Task: estimate the r2SCAN+rVV10 with HSE06 band edges result for rock salt-structured KCl(110) covered by Co(0001).
Answer: n-type barrier height 2.48 eV

Q: What does r2SCAN+rVV10 and HSE06 give for Cs2CoS2 (Ibam)?
A: The static relative permittivity is 7.6.

Q: What does r2SCAN+rVV10 give for amorphous Sn61Ga32Zn7 oxide (remark: a learned potential made the glass)?
A: The electronic dielectric constant is 4.13 and the static permittivity εs is 13.9.

Task: estimate the r2SCAN meta-GGA result for BiZnO3 (R3).
Answer: rms atomic displacement of bismuth per Cartesian direction at 0 K 0.031 Å, rms atomic displacement of zinc per Cartesian direction at 0 K 0.045 Å and rms atomic displacement of oxygen per Cartesian direction at 0 K 0.060 Å

Q: What does HSE06 hybrid DFT give for NbIn2 (P4/mmm)?
A: The lowest zone-center optical phonon frequency (negative if imaginary) is 65.23 cm-1.

Task: estimate the r2SCAN+U ΔSCF, scaled to measurement result for LaLu(CN2)3 (R3c).
Answer: estimated energy of the first Ce³⁺ 4f–5d absorption band 3.32 eV

Q: What does r2SCAN+rVV10 give for amorphous Si92Zr8 oxide (remark: a learned potential made the glass)?
A: The electronic dielectric constant is 2.29 and the static permittivity εs is 4.34.

Q: What does r2SCAN meta-GGA give for WC-type VN?
A: The cell parameter a is 2.731 Å, the unit cell dimension c is 2.639 Å, the mass density is 6.326 g cm⁻³, the average nearest-neighbor distance is 2.056 Å and the average nearest-neighbor distance around V (CN = 6) is 2.056 Å.
Measurements on VN (NaCl type, Fm-3m) find a density of 6.102 g/cm³ (X-ray density).

Q: What does r2SCAN meta-GGA give for La2Si3 (Cmcm)?
A: The resistivity × MFP, worst axis is 44.0 ×10⁻¹⁶ Ω m² and the spin polarization of the current is 1 %.

Task: estimate the r2SCAN meta-GGA result for CdHgC4N4Se3S (P1) (remark: doubtful: two programs disagree under PBEsol).
Answer: cell parameter a 4.546 Å

Task: estimate the r2SCAN meta-GGA result for LiLaNpO5 (C2/c).
Answer: electron DOS effective mass 13 m_0, Nc at 300 K 1.2e+21 per cm³, energy separation to the next conduction band of the same spin 0.04 eV, hole density-of-states effective mass 37 m_0, effective density of states for holes at T = 300 K 5.7e+21 per cm³ and separation of the two highest valence bands in the VBM spin channel 0.45 eV

Task: estimate the r2SCAN meta-GGA result for Mn2SiSe4 (I-42m) (remark: doubtful: it relaxed to a cell whose proportions differ from the given one's by over 8%).
Answer: average volume per atom 25.9 Å^3/atom

Q: What does HSE06 hybrid DFT give for Ba3MgGe2 (Ibam)?
A: The calculated electronic band gap is 0.45 eV.

Q: What does r2SCAN meta-GGA give for YScB12 (P4/mmm)?
A: The imaginary part of the interband dielectric function at 3 eV is 7.9 and the imaginary part of the interband dielectric function at 5 eV is 8.8.

Task: estimate the r2SCAN with HSE06 band edges result for interstitial H in post-perovskite MgGeO3 (Cmcm) (in the growth that favours it most) (remark: further charges may be stable).
Answer: defect formation energy E^f for a mid-gap Fermi level 0.60 eV

Q: What does DD-RSH-CAM give for a vanadium-on-silicon substitution in α-Si3N4 (6c position, (x, y, z) = (0.08, 0.51, 0))?
A: The E_CBM - E(+/0) is 6.21 eV, the E(0/-) - E_VBM is 3.08 eV, the E_CBM - E(0/-) is 4.22 eV and the E(-/2-) - E_VBM is 5.98 eV.

Task: estimate the r2SCAN+rVV10 result for RbScSnBr6 (P312).
Answer: hole effective mass mh* in the (001) plane 6.2 m_0 and mh* along c 7.2 m_0

Task: estimate the r2SCAN meta-GGA result for HfSi3O8 (C2/m).
Answer: calculated lowest direct bandgap 4.120 eV

Task: estimate the r2SCAN meta-GGA result for Ba3Sn2O7 (I4/mmm) (temperature: 300 K).
Answer: cubic anharmonicity of the forces at classical thermal amplitudes as a percentage of the harmonic term 15, four-phonon scattering as a percentage of all scattering of heat-carrying phonons 9 and percent of lattice heat conduction due to interband phonon tunneling 5

Q: What does r2SCAN+rVV10 give for BaSr2Bi2 (P-3m1)?
A: The rms atomic displacement of barium per Cartesian direction at 298 K is 0.135 Å, the rms atomic displacement of strontium per Cartesian direction at 298 K is 0.138 Å and the rms atomic displacement of bismuth per Cartesian direction at 298 K is 0.130 Å.

Task: estimate the r2SCAN+U result for a neutral fluorine-site vacancy (VF) in Cs4KLiFe2F12 (R-3m) (Wyckoff position 18h (0.14, 0.86, 0.46), in the F-rich limit).
Answer: defect formation enthalpy ΔHf 4.38 eV

Q: What does r2SCAN+U give for Mg30CoVO32 (P4/mmm)?
A: The E_form is -2.96 eV per atom.

Task: estimate the r2SCAN+D3(BJ) result for Sn2S3Se (Cm).
Answer: average volume per atom 23.8 Å^3/atom

Q: What does r2SCAN meta-GGA give for EuAlB3O7 (Cmme)?
A: The net magnetic moment μ is 0.58 μB per atom.